With GFN1-xTB (tight binding), we obtain for monoclinic ordered InP0.5As0.5 (space group No. 8) a unit cell volume (24 atoms) of 654.1 Å³.
With PET-OMat-S (machine-learned potential), we obtain for Co2AsSb (space group Cm) a volume of the unit cell of 368.6 Å³, a number of formula units Z of 6 and a volume per atom of 15.36 Å³.
Calculations on monoclinic Al2Cs2P2S (space group No. 12) with PBEsol yield a cell volume V (Z = 2) of 380.0 Å³.
Calculations on trigonal MoZrN2 (space group No. 149) with r²SCAN yield a volume of the unit cell (Z = 3) of 133.1 Å³ and a volume per atom of 11.09 Å³.
Calculations on KNa4Br5 (space group Immm) with r²SCAN yield a unit-cell volume of 567.3 Å³ and a number of formula units Z of 2.
Calculations on orthorhombic PtK2S2 (space group No. 36) with PBEsol yield a unit cell volume of 486.8 Å³ and a number of formula units Z of 4.
Calculations on orthorhombic iridium hexafluoride with r2SCAN+rVV10 yield a volume of the conventional unit cell (Z = 4) of 370.2 Å³.
With PBEsol, we obtain for ZnPb2SnTe4 (space group P2/m) a unit cell volume (8 atoms) of 239.7 Å³.
Calculations on tetragonal Ru4Ta5KSe2 (space group No. 123) with r2SCAN+rVV10 yield a unit-cell volume (12 atoms) of 205.8 Å³.
With r²SCAN, we obtain for ZnGe8S (space group Imm2) a cell volume V (60 atoms) of 1337 Å³.
Calculations on hexagonal Al3V2C (space group No. 194) with r2SCAN+rVV10 yield a conventional cell volume (12 atoms) of 159.8 Å³.
Calculations on orthorhombic TaScB2 (space group No. 38) with LDA yield a conventional cell volume (Z = 2) of 93.06 Å³.
Calculations on tetragonal PdRb2I5Br (space group No. 107) with r2SCAN+rVV10 yield a cell volume V of 667.1 Å³ and a number of formula units Z of 2.
Calculations on L10 CuNi with PBE yield a cell volume of 22.70 Å³ and a number of formula units Z of 1.
Calculations on Sc2MnCo2Ni (space group C2/m) with r²SCAN yield a unit cell volume (12 atoms) of 170.6 Å³ and a volume per atom of 14.22 Å³.
With PBEsol, we obtain for trigonal Hg7K2 (space group No. 164) a volume of the conventional unit cell (Z = 1) of 247.8 Å³ and a volume per atom of 27.53 Å³.
With r²SCAN, we obtain for rhombohedral Ga6C3N2 (space group No. 166) a unit-cell volume (hexagonal axes, Z = 3) of 399.4 Å³ and a volume per atom of 12.10 Å³.
Calculations on monoclinic Ga2In3Sc3N8 (space group No. 10) with r2SCAN+D3(BJ) yield a cell volume of 180.2 Å³, a number of formula units Z of 1 and a volume per atom of 11.26 Å³.
Calculations on tetragonal IrBa2H5 (space group No. 107) with r²SCAN yield a cell volume V (Z = 2) of 262.1 Å³ and a volume per atom of 16.38 Å³.
Calculations on monoclinic TaVSe4 (space group No. 13) with HISS (remark: doubtful) yield a unit cell volume (Z = 2) of 265.8 Å³.
With SevenNet-l3i5 (machine-learned potential), we obtain for orthorhombic Al2GaAu2 (space group No. 36) (remark: doubtful: it relaxed to a cell whose proportions differ from the given one's by over 8%) a unit cell volume (20 atoms) of 361.5 Å³.
Calculations on orthorhombic Zr6Sc2Mg2C3N7 (space group No. 65) with r²SCAN yield a volume of the conventional unit cell of 480.0 Å³ and a number of formula units Z of 2.
Calculations on hexagonal Pb2Ca (space group No. 194) with r²SCAN yield a unit cell volume of 193.4 Å³ and a number of atoms in the cell of 6.
Calculations on RbPb3O6 (space group C2/m) with r²SCAN yield a unit-cell volume (Z = 2) of 417.6 Å³.